Hf$_3$O$_3$N$_2$ in No. 63, C$_{\mathrm{N}}$ by r2SCAN with HSE06 band edges -> zero-phonon line for electron capture in charge state 0 3.17 eV, lattice relaxation energy for electron capture by the 0 charge state 0.82 eV, mean phonon energy ħω for electron capture at q = 0 56 meV, lower bound on the Huang–Rhys factor S for electron capture in charge state 0 14.7, classical electron capture barrier for charge state 0 1.67 eV, E$_{em}$ (radiative e⁻ capture, initial charge 0) 2.35 eV
AgAl$_3$As$_2$Te$_2$ in No. 115, Va$_{\mathrm{Te}}$ by r2SCAN+rVV10 with HSE06 band edges (remark: further charges may be stable) -> zero-phonon line for electron capture in charge state 0 0.78 eV, lattice relaxation energy for electron capture by the 0 charge state 0.21 eV, mean phonon energy ħω for electron capture at q = 0 24 meV, lower bound on the Huang–Rhys factor S for electron capture in charge state 0 8.8, classical electron capture barrier for charge state 0 0.40 eV, E$_{em}$ (radiative e⁻ capture, initial charge 0) 0.58 eV
cubic Ba$_2$YTaO$_6$, Ti$_{\mathrm{Ta}}$ by r2SCAN with HSE06 band edges (remark: The perfect crystal gains by a distortion that a defect or a carrier set off in another calculation, so it is probably unstable at 0 K, and these numbers are for the undistorted form) -> zero-phonon line for electron capture in charge state 0 4.04 eV, lattice relaxation energy for electron capture by the 0 charge state 1.26 eV, mean phonon energy ħω for electron capture at q = 0 54 meV, lower bound on the Huang–Rhys factor S for electron capture in charge state 0 23.5, classical electron capture barrier for charge state 0 1.52 eV, E$_{em}$ (radiative e⁻ capture, initial charge 0) 2.77 eV
wolframite-type ScNbO4 in P2/c, Ti on Nb's site by r2SCAN with HSE06 band edges (remark: further charges may be stable) -> zero-phonon line for electron capture in charge state 0 4.08 eV, lattice relaxation energy for electron capture by the 0 charge state 1.17 eV, mean phonon energy ħω for electron capture at q = 0 56 meV, lower bound on the Huang–Rhys factor S for electron capture in charge state 0 21.1, classical electron capture barrier for charge state 0 1.80 eV, E$_{em}$ (radiative e⁻ capture, initial charge 0) 2.91 eV